Simulation summary

According to r2SCAN, a-Al$_2$Si$_2$O$_7$ in contact with monolayer MoS$_2$ (remark: a learned potential made the glass; this method failed its lab check) has an insulator density of 2.375 g/cm³ and an insulator's optical permittivity of 2.264.